Q: What does r²SCAN with spin–orbit coupling give for holes in NaMgSb (space group P4/nmm)?
A: The maximum power factor divided by relaxation time at 300 K with a Seebeck coefficient magnitude of at least 100 μV/K is 12 ×10¹⁰ W/(m K² s).

Q: What does r2SCAN give for TiRhCu2Ni2 intermetallic (space group P-4m2, No. 115) (superlattice period 2 + 2)?
A: The volume is 12.1 Å^3/atom.